First-principles data

| Crystal | Space group | Theory | Remark | Net magnetic moment [μB/formula unit] |
|---|---|---|---|---|
| HfTeS | P3m1 | optB86b-vdW | - | 0.00 |
| Sr2CuRuO6 | Cm | r²SCAN | - | 0.00 |
| InAsSe | #12 | optB86b-vdW | - | 0.00 |
| barium gadolinium phosphide (BaGd2P2) | #139 | r²SCAN | - | 0.00 |
| tin fluoride (SnF4) | #139 | r2SCAN+rVV10 | - | 0.00 |
| W-Ni-Pt compound W2NiPt3 | #6 | r²SCAN | - | 0.00 |
| Zn(OCN)2 | C2/m | r2SCAN+rVV10 | - | 0.00 |
| strontium osmium oxide (Sr11Os4O24) | #88 | r²SCAN | - | 0.00 |
| Co-Pd compound Co5Pd | #164 | HSE06 | - | 9.92 |
| Ag4Co | I4/m | BEEF-vdW | another spin order may be lower | 1.70 |
| joegoldsteinite (MnCr2S4) | - | rev-vdW-DF2 | - | 1.00 |
| cobalt iron gallium oxide (Co3Fe6Ga3O16) | #6 | r2SCAN+U | - | 8.00 |
| Sc7NCl12 | #148 | r²SCAN | - | 0.01 |
| Ba-Ag-In compound Ba2Ag3In | #8 | r²SCAN | - | 0.00 |
| mercury platinum oxide (HgPt7O16) | #12 | r²SCAN | the magnetic order is undecided | 1.60 |
| AgSe3I | #53 | r2SCAN+rVV10 | - | 0.00 |